DFT results

Compound  Symmetry  Theory  Result
Ca2RuGa2  Immm  DFT-r2SCAN  electric field gradient V_zz at Ca 1.23 ×10²¹ V/m²; EFG asymmetry parameter η at the Ca site 0.96; Ca quadrupolar coupling magnitude 1.21 MHz; highest NQR transition frequency for Ca 0.234 MHz; electric field gradient V_zz at Ru -3.15 ×10²¹ V/m²; EFG asymmetry parameter η at the Ru site 0.54
RbCe2S4  Pnma  r2SCAN+rVV10  electric field gradient V_zz at Rb -2.02 ×10²¹ V/m²; EFG asymmetry parameter η at the Rb site 0.75; Rb quadrupolar coupling magnitude 6.52 MHz; highest NQR transition frequency for Rb 3.55 MHz
Y6NiBr10  P-1  r2SCAN+rVV10  electric field gradient V_zz at Ni -1.17 ×10²¹ V/m²; EFG asymmetry parameter η at the Ni site 0.60; Ni quadrupolar coupling magnitude 4.57 MHz; highest NQR transition frequency for Ni 2.41 MHz
K2HgCl4·H2O  Pbam  DFT-r2SCAN  electric field gradient V_zz at O -13.9 ×10²¹ V/m²; EFG asymmetry parameter η at the O site 0.88; O quadrupolar coupling magnitude 8.59 MHz; highest NQR transition frequency for O 2.32 MHz; electric field gradient V_zz at H 3.76 ×10²¹ V/m²; EFG asymmetry parameter η at the H site 0.11
Ba2Sr2In3  R-3m  DFT-r2SCAN  electric field gradient V_zz at Sr 2.31 ×10²¹ V/m²; EFG asymmetry parameter η at the Sr site 0.00; Sr quadrupolar coupling magnitude 17.0 MHz; highest NQR transition frequency for Sr 2.84 MHz
AlNb(PO4)2(SO4)  Cc  DFT-r2SCAN  electric field gradient V_zz at Al 2.46 ×10²¹ V/m²; EFG asymmetry parameter η at the Al site 0.07; Al quadrupolar coupling magnitude 8.72 MHz; highest NQR transition frequency for Al 2.61 MHz; electric field gradient V_zz at Nb -7.74 ×10²¹ V/m²; EFG asymmetry parameter η at the Nb site 0.64
Mn(H2PO4)2·4H2O  P-1  r2SCAN+U+rVV10  electric field gradient V_zz at Mn 1.31 ×10²¹ V/m²; EFG asymmetry parameter η at the Mn site 0.58; Mn quadrupolar coupling magnitude 10.4 MHz; highest NQR transition frequency for Mn 2.96 MHz
SrI2  Pnma  r2SCAN+rVV10  electric field gradient V_zz at Sr -1.60 ×10²¹ V/m²; EFG asymmetry parameter η at the Sr site 0.98; Sr quadrupolar coupling magnitude 11.8 MHz; highest NQR transition frequency for Sr 1.81 MHz
Y5Sc3S8  R-3m  DFT-r2SCAN  electric field gradient V_zz at Sc 0.10 ×10²¹ V/m²; EFG asymmetry parameter η at the Sc site 0.99; Sc quadrupolar coupling magnitude 0.513 MHz; highest NQR transition frequency for Sc 0.098 MHz
Y2MnAl3  P63/mmc  DFT-r2SCAN  electric field gradient V_zz at Y 2.96 ×10²¹ V/m²; EFG asymmetry parameter η at the Y site 0.00; electric field gradient V_zz at Mn 0.56 ×10²¹ V/m²; EFG asymmetry parameter η at the Mn site 0.00; Mn quadrupolar coupling magnitude 4.47 MHz; highest NQR transition frequency for Mn 1.34 MHz
CsCeSe2  P6_3/mmc  r2SCAN+rVV10  electric field gradient V_zz at Cs -12.7 ×10²¹ V/m²; EFG asymmetry parameter η at the Cs site 0.00; Cs quadrupolar coupling magnitude 1.05 MHz; highest NQR transition frequency for Cs 0.226 MHz; electric field gradient V_zz at Se 0.41 ×10²¹ V/m²; EFG asymmetry parameter η at the Se site 0.04
FeCr2O4  I41/amd  r2SCAN+U  electric field gradient V_zz at O -0.67 ×10²¹ V/m²; EFG asymmetry parameter η at the O site 0.93; O quadrupolar coupling magnitude 0.415 MHz; highest NQR transition frequency for O 0.111 MHz
SrYAgTeSe2  Cmcm  r2SCAN+rVV10  electric field gradient V_zz at Ag 3.67 ×10²¹ V/m²; EFG asymmetry parameter η at the Ag site 0.13; electric field gradient V_zz at Sr -2.70 ×10²¹ V/m²; EFG asymmetry parameter η at the Sr site 0.48; Sr quadrupolar coupling magnitude 19.9 MHz; highest NQR transition frequency for Sr 3.26 MHz
KNa2YBr6  R3  r2SCAN+rVV10  electric field gradient V_zz at K 0.64 ×10²¹ V/m²; EFG asymmetry parameter η at the K site 0.00; K quadrupolar coupling magnitude 0.926 MHz; highest NQR transition frequency for K 0.463 MHz; electric field gradient V_zz at Y -0.35 ×10²¹ V/m²; EFG asymmetry parameter η at the Y site 0.00
C14H12N2O10Zn  P21/c  r2SCAN+rVV10  electric field gradient V_zz at N -7.49 ×10²¹ V/m²; EFG asymmetry parameter η at the N site 0.16; N quadrupolar coupling magnitude 3.70 MHz; highest NQR transition frequency for N 2.92 MHz; electric field gradient V_zz at Zn -7.03 ×10²¹ V/m²; EFG asymmetry parameter η at the Zn site 0.39
FrAtCl2  R-3m  r2SCAN+rVV10  electric field gradient V_zz at Fr 6.45 ×10²¹ V/m²; EFG asymmetry parameter η at the Fr site 0.00; electric field gradient V_zz at At 395 ×10²¹ V/m²; EFG asymmetry parameter η at the At site 0.00; electric field gradient V_zz at Cl 20.0 ×10²¹ V/m²; EFG asymmetry parameter η at the Cl site 0.00
CsCaInSe3  Cmcm  r2SCAN+rVV10  electric field gradient V_zz at Cs 3.90 ×10²¹ V/m²; EFG asymmetry parameter η at the Cs site 0.23; Cs quadrupolar coupling magnitude 0.323 MHz; highest NQR transition frequency for Cs 0.069 MHz; electric field gradient V_zz at Ca 1.51 ×10²¹ V/m²; EFG asymmetry parameter η at the Ca site 0.10
Sr2SmCu2TaO8  P4/mmm  r2SCAN+U  electric field gradient V_zz at Sr 2.63 ×10²¹ V/m²; EFG asymmetry parameter η at the Sr site 0.00; Sr quadrupolar coupling magnitude 19.4 MHz; highest NQR transition frequency for Sr 3.23 MHz; electric field gradient V_zz at Cu -13.8 ×10²¹ V/m²; EFG asymmetry parameter η at the Cu site 0.00
CrRhPt  C2/m  DFT-r2SCAN  electric field gradient V_zz at Cr -0.90 ×10²¹ V/m²; EFG asymmetry parameter η at the Cr site 0.36; Cr quadrupolar coupling magnitude 3.28 MHz; highest NQR transition frequency for Cr 1.68 MHz; electric field gradient V_zz at Rh 3.02 ×10²¹ V/m²; EFG asymmetry parameter η at the Rh site 0.48
NpBeP  P6_3/mmc  DFT-r2SCAN  electric field gradient V_zz at Be -0.22 ×10²¹ V/m²; EFG asymmetry parameter η at the Be site 0.06; Be quadrupolar coupling magnitude 0.278 MHz; highest NQR transition frequency for Be 0.139 MHz; electric field gradient V_zz at P -0.94 ×10²¹ V/m²; EFG asymmetry parameter η at the P site 0.38
GaSbS3  Pnma  r2SCAN+rVV10  electric field gradient V_zz at Ga -8.47 ×10²¹ V/m²; EFG asymmetry parameter η at the Ga site 0.63; Ga quadrupolar coupling magnitude 35.0 MHz; highest NQR transition frequency for Ga 18.6 MHz; electric field gradient V_zz at Sb -24.9 ×10²¹ V/m²; EFG asymmetry parameter η at the Sb site 0.09
Ca8InAl2  Immm  DFT-r2SCAN  electric field gradient V_zz at In 3.60 ×10²¹ V/m²; EFG asymmetry parameter η at the In site 0.59; In quadrupolar coupling magnitude 67.3 MHz; highest NQR transition frequency for In 10.9 MHz; electric field gradient V_zz at Al 1.02 ×10²¹ V/m²; EFG asymmetry parameter η at the Al site 0.99
Sc2Ni2Zn  Immm  DFT-r2SCAN  electric field gradient V_zz at Sc 1.49 ×10²¹ V/m²; EFG asymmetry parameter η at the Sc site 0.84; Sc quadrupolar coupling magnitude 7.93 MHz; highest NQR transition frequency for Sc 1.57 MHz; electric field gradient V_zz at Ni 5.76 ×10²¹ V/m²; EFG asymmetry parameter η at the Ni site 0.14
TiN  P6_3/mmc  DFT-r2SCAN  electric field gradient V_zz at Ti -2.23 ×10²¹ V/m²; EFG asymmetry parameter η at the Ti site 0.00; Ti quadrupolar coupling magnitude 13.3 MHz; highest NQR transition frequency for Ti 2.86 MHz; electric field gradient V_zz at N 0.61 ×10²¹ V/m²; EFG asymmetry parameter η at the N site 0.00
CsRb2Cl3  P-3m1  r2SCAN+rVV10  electric field gradient V_zz at Cs -3.87 ×10²¹ V/m²; EFG asymmetry parameter η at the Cs site 0.00; Cs quadrupolar coupling magnitude 0.321 MHz; highest NQR transition frequency for Cs 0.069 MHz; electric field gradient V_zz at Rb 0.73 ×10²¹ V/m²; EFG asymmetry parameter η at the Rb site 0.00
Nb5Ir4Zn  P4/mmm  DFT-r2SCAN  electric field gradient V_zz at Zn -2.76 ×10²¹ V/m²; EFG asymmetry parameter η at the Zn site 0.00; Zn quadrupolar coupling magnitude 8.14 MHz; highest NQR transition frequency for Zn 2.44 MHz
TaS2  P6_3/mmc  r2SCAN+rVV10  electric field gradient V_zz at Ta -16.2 ×10²¹ V/m²; EFG asymmetry parameter η at the Ta site 0.00; Ta quadrupolar coupling magnitude 1238 MHz; highest NQR transition frequency for Ta 265 MHz; electric field gradient V_zz at S -3.57 ×10²¹ V/m²; EFG asymmetry parameter η at the S site 0.00
CaLa2P  R-3m  r2SCAN+rVV10  electric field gradient V_zz at Ca 0.67 ×10²¹ V/m²; EFG asymmetry parameter η at the Ca site 0.00; Ca quadrupolar coupling magnitude 0.657 MHz; highest NQR transition frequency for Ca 0.141 MHz; electric field gradient V_zz at La 4.25 ×10²¹ V/m²; EFG asymmetry parameter η at the La site 0.00
TcPt3  I4/mmm  DFT-r2SCAN  electric field gradient V_zz at Tc 2.70 ×10²¹ V/m²; EFG asymmetry parameter η at the Tc site 0.23; Tc quadrupolar coupling magnitude 8.41 MHz; highest NQR transition frequency for Tc 1.40 MHz
CaAg2Au4Ga  R-3m  DFT-r2SCAN  electric field gradient V_zz at Ga -5.51 ×10²¹ V/m²; EFG asymmetry parameter η at the Ga site 0.00; Ga quadrupolar coupling magnitude 22.8 MHz; highest NQR transition frequency for Ga 11.4 MHz
L10 PdCd  -  DFT-r2SCAN  electric field gradient V_zz at Pd 4.12 ×10²¹ V/m²; EFG asymmetry parameter η at the Pd site 0.00; Pd quadrupolar coupling magnitude 65.7 MHz; highest NQR transition frequency for Pd 19.7 MHz; electric field gradient V_zz at Cd -3.92 ×10²¹ V/m²; EFG asymmetry parameter η at the Cd site 0.00
C15H14N2OS  P-1  r2SCAN+rVV10  electric field gradient V_zz at O -15.3 ×10²¹ V/m²; EFG asymmetry parameter η at the O site 0.10; O quadrupolar coupling magnitude 9.46 MHz; highest NQR transition frequency for O 2.83 MHz; electric field gradient V_zz at S -19.2 ×10²¹ V/m²; EFG asymmetry parameter η at the S site 0.99